First-principles data

1. ZnO(10-10)–V4As3 interface: r2SCAN with HSE06 band edges (remark: this method failed its lab check) Schottky barrier height for electrons 0.08 eV, Schottky barrier height for holes 2.42 eV
2. GaZn3YBaO7 (P6_3mc), CB electrons: r2SCAN with spin–orbit coupling thermopower at 300 K for a doping level of 1e+18 cm⁻³ -353 μV/K, thermopower at 300 K for a doping level of 1e+19 cm⁻³ -169 μV/K, thermopower at 300 K for a doping level of 1e+20 cm⁻³ -46 μV/K
3. MnTaTi3 (C2/m): r²SCAN real dielectric function ε1(633 nm) 5.6, absorptive part ε2 of the complex permittivity for 633 nm light 30
4. LiCsSO4 (Pnma): GGA-PBE ΔEf -1.89 eV/atom
5. SnInMg2La (Cmcm): r²SCAN spectral reflectance R(λ) at 450 nm 59 %, spectral reflectance R(λ) at 550 nm 63 %, spectral reflectance R(λ) at 633 nm 65 %, spectral reflectance R(λ) at 650 nm 65 %
6. Cr9Sr6O2S22 (R-3), 600 K: r²SCAN Λ_median of heat-carrying phonons 5.9 nm, median heat-carrier speed 2.0 km s⁻¹, median lifetime of heat-carrying phonons 2.5 ps
7. Hf3C2N (P-3m1): r²SCAN λ_dip (reflectance) 480 nm, minimum reflectance of the dip 24 %
8. Ti5Fe4Pt (P4/mmm): r²SCAN absorption cross section per particle volume (C_abs/V) for a small sphere immersed in water, 400 to 700 nm 13 μm²/μm³, absorption cross section per particle volume (C_abs/V) for a small sphere immersed in water, 700 to 1350 nm 5.5 μm²/μm³
9. SnPt2Gd (P6_3/mmc): r²SCAN 5s orbital population per Sn atom (occupied states) 1.4, normalized first moment of the occupied Sn 5s projected density of states about EF -8.15 eV, 5p orbital population per Sn atom (occupied states) 2.7, normalized first moment of the occupied Sn 5p projected density of states about EF -3.60 eV
10. melt-quenched amorphous 50.3HfO2-38SiO2-6.1Al2O3-5.6Y2O3 (mol%): r2SCAN+rVV10 (remark: a learned potential made the glass) cv (harmonic, 500 K) 0.464 J/g·K, cv (harmonic, 600 K) 0.486 J/g·K
11. Zr2Al2SiTe (Cmcm): r2SCAN+rVV10 magnetic moment 0.00 μB per atom
12. Im-3m Ta(100) on top of Fm-3m Xe(100): r2SCAN+rVV10 with HSE06 band edges (remark: this method failed a lab check: a barrier's change between two metals on one substrate) Schottky barrier height for electrons 2.46 eV, Schottky barrier height for holes 4.51 eV